DFT results

Ba$_2$MgZrSe$_5$ (Cmc2$_1$), temperature: 300 K by r2SCAN+rVV10 => phonon thermal conductivity (κ$_{ph}$) 1.0 W/m·K, isotopically pure lattice thermal conductivity 1.1 W/m·K, lattice thermal conductivity of a polycrystal with 100 nm grains 0.86 W/m·K, lattice contribution to the thermal diffusivity 0.75 mm²/s, volumetric heat capacity at constant volume 1.40 MJ/(m³ K), mode-heat-capacity-weighted average anharmonic linewidth as a percentage of frequency 4.3
Mn$_3$Cr$_3$Ti$_2$O$_{16}$ (P1) by HSE06 hybrid DFT => magnitude of the largest Mn magnetic moment within atomic spheres 2.68 Bohr magnetons, magnitude of the largest Cr magnetic moment within atomic spheres 1.73 Bohr magnetons